Calculated properties

At the optB86b-vdW level, LaYCuGe in Amm2 shows a unit cell volume of 192.2 Å³, a number of formula units Z of 2 and a volume per atom of 24.02 Å³. According to r2SCAN+rVV10, AgSbS in Pnma has a volume of the unit cell of 319.1 Å³ and a number of atoms in the cell of 12. According to r2SCAN, V4NiGa3 in P-4m2 has a volume of the conventional unit cell (Z = 1) of 108.4 Å³. At the r2SCAN+SOC level, CaCuZn in Imma shows a cell volume of 219.9 Å³ and a number of formula units Z of 4. According to r2SCAN, Na$_{4}$Mo$_{3}$Te$_{5}$ in P2$_{1}$/c has a cell volume V (48 atoms) of 1297 Å³. According to r2SCAN+rVV10, La$_{4}$Ir$_{2}$Te in R$\bar{3}$m has a volume of the conventional unit cell (hexagonal axes) of 657.7 Å³, a number of atoms in the cell of 21 and a volume per atom of 31.32 Å³. According to PET-MAD-S 1.6 (machine-learned potential), V$_{3}$Bi$_{2}$ in R$\bar{3}$m has a conventional cell volume (hexagonal axes, Z = 6) of 581.8 Å³. According to vdW-DF3-opt2, Na2HgSiTe4 in I-42m has a cell volume of 569.9 Å³ and a number of atoms in the cell of 16.